First-principles data

rhombohedral Zn₃HgSe₄ in R3m, rhombohedral by DFT (PBEsol) → volume of the conventional unit cell (hexagonal axes) 574.6 Å³, number of formula units Z 3
trigonal ZrMo₃Se₂Te₆ in P3m1, trigonal by r2SCAN+rVV10 → volume of the conventional unit cell (12 atoms) 308.1 Å³, volume per atom 25.68 Å³
Ga5P3As2 in I-4m2 by DFT (PBE) → volume of the conventional unit cell (20 atoms) 438.7 Å³
Ta2VSi2 in P4/mbm by HSE06 hybrid DFT → volume of the conventional unit cell 147.3 Å³, number of atoms in the cell 10, volume per atom 14.73 Å³